Calculated properties

Within PBEsol, rhombohedral TaNbCo3Cu (space group R3m) is found to have a unit cell volume (hexagonal axes) of 224.4 Å³ and a number of atoms in the cell of 18.
Hf3Pt3Zn2 (space group P63/mcm) was studied in r2SCAN, where its unit cell volume (16 atoms) equals 279.2 Å³.
Within PBEsol, monoclinic Y5UN6 (space group C2/m) is found to have a unit cell volume of 338.6 Å³ and a number of atoms in the cell of 24.
Within r²SCAN+D4, trigonal CdSb4Se7 (space group P-3m1) is found to have a unit cell volume (12 atoms) of 319.7 Å³.
Within PBEsol, S (space group P3121) (remark: doubtful) is found to have a unit cell volume (3 atoms) of 74.27 Å³ and a volume per atom of 24.76 Å³.
Within r²SCAN+D3(BJ), CS14 (space group R-3m) is found to have a unit cell volume (hexagonal axes, 45 atoms) of 1143 Å³.
tetragonal CuAg4Al4 (space group I4/mmm) was studied in r2SCAN, where its unit cell volume equals 283.0 Å³ and its number of atoms in the cell equals 18.
Within PET-MAD-S 1.6 (machine-learned potential), Pt4Ag2InGa (space group P4/mmm) is found to have a unit cell volume of 258.5 Å³ and a number of formula units Z of 2.
tetragonal GeSc2Te4 (space group I-4m2) was studied in PBE, where its unit cell volume equals 408.8 Å³ and its number of formula units Z equals 2.
Within r2SCAN, Li2MgSiO4 (space group I-42m) is found to have a unit cell volume (16 atoms) of 160.6 Å³ and a volume per atom of 10.04 Å³.
Within r2SCAN, Na3CoH6 (space group Fm-3m) is found to have a unit cell volume (Z = 4) of 389.6 Å³.
Within PET-MAD-S 1.6 (machine-learned potential), orthorhombic Ga2AlP2As (space group Pmm2) is found to have a unit cell volume of 253.9 Å³, a number of atoms in the cell of 12 and a volume per atom of 21.16 Å³.